crystal; space group; theory; remark; result
HfOHI; R-3m; MACE-MPA-0+D3(BJ) (machine-learned potential); -; "unit cell volume (hexagonal axes, Z = 6) 368.6 Å³; volume per atom 15.36 Å³"
Sn₃S₂Se₄; P3m1; PET-OMAD-S+D3(BJ) (machine-learned potential); doubtful: it relaxed to a cell whose proportions differ from the given one's by over 8%; unit cell volume (Z = 1) 204.0 Å³
LaCoN₃; P2₁/c; r2SCAN meta-GGA; -; "unit cell volume (20 atoms) 304.4 Å³; volume per atom 15.22 Å³"
Heusler LuNi2Sn; Fm-3m; r2SCAN meta-GGA; -; "unit cell volume 255.0 Å³; number of formula units Z 4"